formula & symmetry & system & method & remark & result & experiment \\
\hline
CuAsTe & Pnma & - & DFT (r2SCAN) & - & percent expansion of the a axis for 1% volume expansion 0.29; percent change in lattice parameter b per 1% change in volume 0.28; Δc/c (%) per 1% ΔV/V 0.43 & - \\
orthorhombic Mg-Ga-Al compound MgGaAl4 & No. 65 & - & DFT (r2SCAN) & - & bare intraband plasma frequency ħω_p 9.83 eV; minimum unscreened ħω_p over polarizations 9.26 eV; energy of the lowest plasmon mode 14.80 eV; localized surface plasmon resonance quality factor −ε1/ε2 at 633 nm 1.3; solar-weighted absorptance of an optically thick sample 12 %; visible light transmittance of a 10 nm film 7 % & - \\
orthorhombic Ce2HfSe5 (cerium hafnium selenide) & No. 62 & - & hybrid DFT (HSE06) & - & calculated E_gap 1.33 eV & - \\
Ti3Nb2Ru5 & P2/m & - & PET-OMAD-S (machine-learned potential) & - & lowest zone-center optical phonon frequency (negative if imaginary) 100.3 1/cm & - \\
Sc4NTe3 & Cmmm & - & DFT (r2SCAN) & - & ΔEf -1.31 eV per atom & - \\
Fm-3m CaTe(100) on P-4m2 HgCdTe2(001) [zincblende (100)] & - & - & r²SCAN+rVV10 with HSE06 band edges & - & valence band discontinuity ΔEv (positive if higher in CaTe) -0.22 eV; conduction band discontinuity ΔEc (positive if higher in CaTe) 1.37 eV & - \\
monoclinic U2Fe2C3 (uranium iron carbide) & No. 12 & - & DFT (r2SCAN) & - & calculated E_gap 0.00 eV & - \\
monoclinic Mg3VO4 (magnesium vanadium oxide) & No. 13 & - & r²SCAN+U & - & main component Vzz of the EFG tensor at V 0.40 ×10²¹ V/m²; V-site field-gradient asymmetry parameter 0.07; absolute value of eQV_zz/h at the vanadium nucleus 0.497 MHz; highest V NQR frequency 0.106 MHz & - \\
rhombohedral Na3Ag3W2O6F6 & No. 148 & V_O defect & DD-RSH-CAM & - & (2+/0) CTL above the VBM 3.01 eV; (2+/0) CTL below the CBM 3.11 eV; (0/-) CTL above the VBM 3.98 eV; (0/-) CTL below the CBM 2.13 eV; (-/2-) CTL above the VBM 5.72 eV; (-/2-) CTL below the CBM 0.40 eV & - \\
tetragonal Y-Ag-In compound Y4AgIn3 & No. 123 & - & DFT (r2SCAN) & - & Y 4d orbital occupancy per atom 2.1; normalized first moment of the occupied Y 4d projected density of states about EF -1.94 eV; Ag 4d orbital occupancy per atom 9.7; normalized first moment of the occupied Ag 4d projected density of states about EF -5.26 eV; In 5s orbital occupancy per atom 1.2; normalized first moment of the occupied In 5s projected density of states about EF -5.80 eV & - \\
tetragonal Ta2FeCo5B2 (tantalum iron cobalt boride) & No. 127 & - & DFT (r2SCAN) & - & shear modulus of elasticity 149 GPa; modulus of elasticity 373 GPa & - \\
hexagonal Zn3Ge (zinc germanide) & No. 194 & - & PET-OMat-S (machine-learned potential) & - & V/N 16.6 Å3/atom & - \\
orthorhombic MgSn2O5 (magnesium tin oxide) & No. 36 & V_O^{0} defect (site 4 of 5), 32-atom simulation cell & hybrid DFT (HSE06) & - & calculated largest eigenvalue gap in the neighborhood of the Fermi level 1.940 eV; calculated energy gap between occupied and unoccupied states 1.940 eV & - \\
orthorhombic Y-Mg-Rh compound YMg5Rh6 (001) & No. 65 & terminated by 3 Mg, with 3 Rh beneath and, on the other side, terminated by 3 Rh, with YMg2 beneath & DFT (r2SCAN) & - & average surface energy of the two slab faces 1.82 J m-2; average of the principal surface stresses (mean of both faces, tension positive) 0.4 N/m & - \\
hexagonal ZnWN2 (zinc tungsten nitride) & No. 194 & - & DFT (r2SCAN) & - & wavenumber of the most intense infrared band 509 1/cm; infrared intensity IIR of the strongest IR-active phonon 1327 km/mol; summed IR intensity ΣI_IR 2513 km/mol; wavenumber of the highest-lying longitudinal polar phonon 720 1/cm & - \\
orthorhombic Mg-Ir-Al compound MgIr3Al2 & No. 65 & - & DFT (r2SCAN) & - & imaginary part of the interband dielectric function at 3 eV 12; imaginary part of the interband dielectric function at 5 eV 7.1 & - \\
tetragonal ordered Zr0.5Ti1.5Mn & No. 123 & - & DFT (r2SCAN) & - & magnetization 0.053 T; DOS spin polarization at EF -37 % & - \\
rhombohedral CuZrNS & No. 166 & - & DFT (r2SCAN) & - & centroid of the Cu-projected phonon DOS 116 1/cm; centroid of the Zr-projected phonon DOS 202 1/cm; centroid of the N-projected phonon DOS 521 1/cm; centroid of the S-projected phonon DOS 249 1/cm & - \\
monoclinic MnF3 (manganese fluoride) & No. 15 & - & r²SCAN+U & - & specific heat at constant volume at 298 K 0.738 J/(g K) & - \\
hexagonal CaP (calcium phosphide) & No. 187 & - & DFT (r2SCAN) & - & effective e33 along the optimum direction 0.27 C/m²; maximum d33 over all directions 4.1 pC/N; max. shear d coefficient 8.3 pC/N; hydrostatic piezoelectric strain coefficient (magnitude) 0.0 pC/N; maximum longitudinal piezoelectric voltage coefficient g33* 45.0 mV m/N; maximum piezoelectric coupling k² for the thickness mode 0.7 % & - \\
orthorhombic Mn-Zn compound MnZn6 & No. 65 & - & DFT-PBEsol & - & mass density 7.297 g cm⁻³; avg. NN distance rNN 2.582 Å; lattice constant a 6.618 Å; b-axis lattice constant 7.897 Å; lattice parameter c 3.895 Å; average first-shell bond length around the Zn site 2.782 Å & - \\
Ti & P6/mmm & -1.2% uniaxial strain along [1-100] & DFT (r2SCAN) & - & lattice constant a 4.532 Å; lattice parameter c 2.829 Å; mass density 4.701 g cm⁻³; avg. NN distance rNN 2.676 Å; smallest first-neighbour distance of titanium 2.600 Å; largest Ti–ligand distance in the first coordination shell 2.992 Å & Ti (omega, P6/mmm): a = 4.614, c = 2.832 Å (polycrystal, metastable phase retained after 11 GPa shock, high purity, neutron diffraction); unstrained Ti (hex, P63/mmc): density 4.51 g/cm³ \\
monoclinic Ca2NiCoSi4O12 & No. 5 & - & r²SCAN+U & - & E_above_hull 0.0 meV/atom; mass density 3.78 g cm⁻³ & - \\
rhombohedral CaSc2TiO6 (calcium scandium titanium oxide) & No. 146 & Zr_Sc defect, 3a site at x = 0, y = 0, z = 0.22, growth conditions giving the lowest defect formation energy & r²SCAN with HSE06 band edges & further charges may be stable & defect formation energy at mid-gap -1.59 eV & - \\
tetragonal Ba-Mg-Al-Sn compound BaMgAlSn2 & No. 119 & [001]–[100] shear strain: +1.5% & PET-MAD-S 1.6 (machine-learned potential) & - & energy relative to the unstrained structure 0.338 meV/atom; τ 0.262 GPa & - \\
tetragonal LaAgOTe & No. 129 & La_Ag defect & r²SCAN with HSE06 band edges & - & photoluminescence linewidth at 300 K for recombination of a valence-band hole with the defect in charge state +1 0.35 eV & - \\
Ru & Fm-3m & +0.5% biaxial strain in the (111) plane & DFT (LDA) & - & density of electronic states g(E) within roughly 0.2 eV on either side of the Fermi level 1.036 states/eV per atom; avg. Fermi velocity vF 7.043 10⁵ m/s; energy relative to the unstrained structure 1.478 meV/atom; average in-plane stress (tensile positive) 3.830 GPa & - \\
tetragonal V4Rh5As5 (vanadium rhodium arsenide) & No. 82 & - & r²SCAN shifted to the HSE06 gap & - & calculated absorption threshold measured from the band-gap energy 0.30 eV; threshold energy for direct absorption of 10 per micrometer 1.75 eV; absorption coefficient at 589 nm from direct transitions 33 per μm; ideal solar cell efficiency for a 0.5 μm thick absorber with direct absorption only 23.7 % & - \\
monoclinic RhPSe & No. 14 & - & DFT (r2SCAN) & - & bulk elastic modulus 146 GPa & - \\
monoclinic Sc2Ti4In3C3 (scandium titanium indium carbide) & No. 15 & - & DFT (r2SCAN) & - & V/N 16.0 Å3/atom & - \\
film of indium monoselenide (0001) (P-6m2) on trigonal lanthanum oxide (0001) & - & - & r²SCAN+rVV10 & - & work of separation W_sep 0.41 J m-2; smallest cross-interface atomic separation 3.41 Å; interfacial dipole -0.17 eV & - \\
stannite Cu2CoSiS4 & - & - & DFT (r2SCAN) & - & specific heat at constant volume at 298 K 0.509 J/(g K) & - \\